{"formula": "AuY3C", "sg": "#62", "xc": "DFT (r2SCAN)", "average Bader charge of Y [e]": 1.65, "average Bader charge of Au [e]": -2.57, "average Bader charge of C [e]": -2.38}
{"formula": "stannite CdCu2GeSe4", "case": "ε_biax = -3.6% in the (001) plane, all other strains zero", "xc": "PBE0+SOC", "calculated bandgap [eV]": 1.72, "experiment": "unstrained CdCu2GeSe4 (α, stannite type, I-42m): band gap = 1.2 eV"}
{"formula": "NbTa10", "sg": "#12", "xc": "DFT (r2SCAN)", "CIELAB lightness L*": 69, "CIE 1976 a* coordinate": 12, "chroma C*": 13}
{"formula": "AuAgPt", "sg": "#156", "xc": "DFT (r2SCAN)", "principal component of the electric field gradient at the silver site [×10²¹ V/m²]": -4.60, "Ag quadrupolar asymmetry parameter ηQ": 0.00}
{"formula": "IrTi2Ba4O10", "sg": "#64", "xc": "DFT (r2SCAN)", "separation of the two highest valence bands in the VBM spin channel [eV]": 0.00}
{"formula": "VMg2O4", "sg": "#141", "xc": "GW (G₀W₀@r2SCAN)", "abs(E_VBM↑ − E_VBM↓) [eV]": 3.45, "absolute energy difference between the majority- and minority-spin CBMs [eV]": 0.71, "Z_VBM": 0.72, "quasi-particle pole strength at the conduction band bottom": 0.71}
{"formula": "Ag2GeF7", "sg": "#15", "xc": "hybrid DFT (HSE06)", "maximum absolute local magnetic moment on F (atomic-sphere integration) [Bohr magnetons]": 0.28, "maximum absolute local magnetic moment on Ag (atomic-sphere integration) [Bohr magnetons]": 0.28}
{"formula": "PbTl3Na3Cl8", "sg": "#166", "xc": "hybrid DFT (HSE06)", "calculated direct band gap [eV]": 4.30, "calculated band-gap energy (incl. SOC) [eV]": 3.66, "calculated smallest direct gap including spin–orbit coupling (SOC) [eV]": 4.13}
{"formula": "AgPdF4", "sg": "C2/m", "xc": "DFT (r2SCAN)", "stiffness coefficient c44 [GPa]": 21.2, "stiffness coefficient c55 [GPa]": 3.9, "stiffness coefficient c66 [GPa]": 1.8, "stiffness coefficient c15 [GPa]": 3.2, "stiffness coefficient c25 [GPa]": 0.3, "stiffness coefficient c35 [GPa]": 0.2}
{"formula": "NiZr6Si2", "sg": "#189", "xc": "DFT (r2SCAN)", "⟨V_Bader⟩(Zr) [Å³]": 17.1, "⟨V_Bader⟩(Ni) [Å³]": 21.0, "⟨V_Bader⟩(Si) [Å³]": 25.1}
{"formula": "Zn7MgSe8", "sg": "#216", "case": "neutral magnesium vacancy (V_Mg), Mg-rich limit", "xc": "DFT (r2SCAN)", "E_form [eV]": 4.99}
{"formula": "Rb3VS3", "sg": "P21/c", "xc": "r2SCAN+rVV10", "volume per atom [A^3/atom]": 30.1}
{"formula": "InAgMg5", "sg": "#123", "xc": "DFT (r2SCAN)", "CIELAB lightness L*": 93, "CIE 1976 a* coordinate": 1, "color parameter b*": 0.00, "chroma C*": 1}
{"formula": "Pt3SnS8", "sg": "#10", "case": "nanosheet, 2 monolayers", "xc": "rVV10", "cleavage energy [J/m^2]": 0.46}
{"formula": "Zn6CuPt", "sg": "#166", "xc": "DFT (r2SCAN)", "optical dielectric constant (real part, 633 nm)": -8.3, "imaginary part of the dielectric constant at a wavelength of 633 nm": 19}
{"formula": "Sn3Pd4Ca2", "sg": "#64", "xc": "DFT (r2SCAN)", "Ca 3d contribution to N(EF) in states per eV per Ca atom": 0.29, "Pd 4d contribution to N(EF) in states per eV per Pd atom": 0.22, "Sn 5s contribution to N(EF) in states per eV per Sn atom": 0.065, "Sn 5p contribution to N(EF) in states per eV per Sn atom": 0.48}
{"formula": "TaV2Sb", "sg": "P42/mmc", "case": "121Sb Mössbauer spectrum", "xc": "DFT (r2SCAN)", "Sb IS vs. InSb [mm/s]": 3.64, "Sb Mössbauer quadrupole coupling constant e²qQ [mm/s]": 2.60, "principal component of the electric field gradient at the antimony site [×10²¹ V/m²]": -5.93, "Sb quadrupolar asymmetry parameter ηQ": 0.50}
{"formula": "half-Heusler CoTiSb", "sg": "#216", "xc": "DFT (r2SCAN)", "remark": "signs depend on the cell's orientation", "electronic contribution to the electro-optic coefficient r41 [pm/V]": -0.28}
{"formula": "Sr2Pd5Ag5", "sg": "Pmmm", "xc": "DFT (r2SCAN)", "NN Pd–Ag separation [Å]": 2.74, "smallest silver–silver separation d_min [Å]": 2.78, "NN Sr–Ag separation [Å]": 3.15}
{"formula": "Na2RuI6", "sg": "R-3", "xc": "r2SCAN+rVV10", "Voigt–Reuss–Hill shear modulus [GPa]": 7.38, "isotropic Young's modulus in the Voigt–Reuss–Hill (VRH) scheme [GPa]": 18.96, "second-order elastic constant C11 [GPa]": 27.58, "second-order elastic constant C12 [GPa]": 12.31, "second-order elastic constant C13 [GPa]": 8.52, "second-order elastic constant C33 [GPa]": 20.81}
{"formula": "WTeSe/Bi2Se3 bilayer", "xc": "r2SCAN+rVV10", "remark": "unreliable, as it has next to no gap", "binding energy per unit area [meV Å⁻²]": 15.50, "interlayer distance [Å]": 3.411, "interface dipole (ID) [eV]": -0.089}
{"formula": "hexagonal BN(0001) on top of cubic MgO(100)", "xc": "r2SCAN+rVV10", "W_sep [J/m^2]": 0.40, "shortest film–substrate distance [Å]": 2.90, "dipole-induced potential shift at the interface [eV]": -0.13}
{"formula": "ZnCd3Se3Te", "sg": "#8", "case": "under uniaxial strain of -0.75% in the [100] direction", "xc": "DFT (r2SCAN)", "min. optical phonon freq. at Γ (imag. as negative) [cm⁻¹]": 29.69}
{"formula": "trigonal Se", "case": "phosphorus substitutional (P_Se)", "xc": "r2SCAN+rVV10 with HSE06 band edges", "number of unpaired electrons in the 0 charge state": 1, "number of unpaired electrons in the -1 charge state": 0.00}
{"formula": "YZrAsS5", "sg": "P21", "xc": "r2SCAN+rVV10", "volume per atom [A^3/atom]": 20.4}
{"formula": "Ru2SrBaSi2", "sg": "#99", "xc": "r2SCAN+rVV10", "energy above the ground-state hull [meV/atom]": 2, "energy of cohesion [eV atom⁻¹]": 5.15, "volumetric mass density [g/cm^3]": 4.99}
{"formula": "H-phase AlTi2N", "case": "temperature: 600 K", "xc": "DFT (r2SCAN)", "remark": "metallic, and in good metals electrons carry most of the heat; by r2SCAN, their part is 41 W/(m K) at 300 K; the lattice part leaves out scattering by electrons, so may be too high", "lattice thermal conductivity κL in the a direction [W/(m·K)]": 20, "lattice thermal conductivity along [010] [W/(m·K)]": 20, "phonon thermal conductivity parallel to c [W/(m·K)]": 11}
{"formula": "Ba3SrTi4O12", "sg": "I4mm", "case": "electrons", "xc": "r2SCAN + spin-orbit coupling", "Seebeck coefficient at 600 K and a carrier concentration of 1e+18 cm⁻³ [μV K⁻¹]": -625, "Seebeck coefficient at 600 K and a carrier concentration of 1e+19 cm⁻³ [μV K⁻¹]": -427, "Seebeck coefficient at 600 K and a carrier concentration of 1e+20 cm⁻³ [μV K⁻¹]": -235, "Seebeck coefficient at 600 K and a carrier concentration of 1e+21 cm⁻³ [μV K⁻¹]": -71}
{"formula": "Eu3Ir2H12", "sg": "P-3m1", "xc": "DFT (r2SCAN)", "energy above the ground-state hull [meV/atom]": 0.0, "energy of cohesion [eV atom⁻¹]": 3.53, "volumetric mass density [g/cm^3]": 7.44, "formation energy per atom including spin-orbit coupling [eV atom⁻¹]": -0.654}
{"formula": "Ag2CsP6O18", "sg": "#12", "xc": "hybrid DFT (HSE06)", "calculated bandgap [eV]": 0.00}
{"formula": "SrSn0.25Zr0.75O3/BaSnO3 heterostructure, pseudomorphic on BaSnO3(001)", "xc": "a dielectric-dependent hybrid + spin-orbit coupling", "remark": "this method failed a lab check: barrier for electrons", "conduction band offset Ec(BaSnO3) − Ec(SrZr0.75Sn0.25O3) [eV]": -3.083}
{"formula": "RbPaOS2", "sg": "P21/m", "xc": "r2SCAN+rVV10", "m*h (7° off [101]) [m₀]": 2.5, "m*h,b [m₀]": 3.6, "m*h (15° off [10−1]) [m₀]": 15}